DFT results

We ran r²SCAN with HSE06 band edges on a missing O atom (v_O) in Lu₄O₁₂Zr₃ (space group P1) (at (0.57, 0.12, 0.46) on Wyckoff site 1a, growth optimized to form this defect) (remark: further charges may be stable) and found that its ΔHf (EF = E_VBM + Eg/2) is -0.97 eV. We ran r²SCAN on BaIrLa₂O₈ (space group P2/m) and found that its formation energy relative to the convex hull is 44 meV atom⁻¹, its cohesive energy per atom is 5.68 eV per atom, its density is 7.44 g/cm3 and its energy of formation including the spin-orbit interaction is -2.372 eV per atom. We ran r²SCAN+rVV10 on GeSr₃Te₄ (space group Pmn2₁) and found that its electron effective mass for density of states calculations is 1.3 mₑ, its Nc at 300 K is 3.6e+19 per cm³, its energy of the next conduction band above the lowest one is 0.00 eV, its hole eff. mass is 0.99 mₑ, its hole density-of-states effective mass is 1.6 mₑ and its valence band effective density of states Nv at 300 K is 4.9e+19 per cm³. We ran PBEsol + spin-orbit coupling on PbPt₅Si (space group P4/mmm) and found that its electron–phonon coupling constant λ is 0.17, its percentage of the electron-phonon coupling constant λ from the three lowest branches is 27 %, its superconducting transition temperature is 0.00 K, its Tc (anisotropic) is 0.00 K, its phonon-enhanced Sommerfeld coefficient is 3.5 mJ/(K² mol of formula units) and its N_↑(EF) + N_↓(EF) is 0.18 per eV per atom. When La₄Ni₃Sb₈ (space group I4̄2m) is calculated with r²SCAN+rVV10, with independent particles, the Im(ñ) of the film at 365 nm is 2.10 and the refractive index n of the film at 365 nm is 2.63. We ran r²SCAN+rVV10 on C₂H₁₂N₂O₇P₂ (space group P1̄) and found that its 2p orbital population per O atom (occupied states) is 5.0, its oxygen 2p band centre (filled states only, valence band top at zero) is -2.50 eV, its 2p orbital population per N atom (occupied states) is 4.0 and its nitrogen 2p band centre (filled states only, valence band top at zero) is -6.32 eV. We ran HSE06 on La3BiO6 (space group P21/m) and found that its volume per atom is 18.4 A^3/atom. When Sc3Al3PNO6 (space group Cm) is calculated with r²SCAN (remark: doubtful: the cell and its end members may not have kept one structure), the ΔE_mix vs. C2/m Sc₃Al₃N₂O₆ and C2/m Sc₃Al₃P₂O₆ is 28.14 meV atom⁻¹.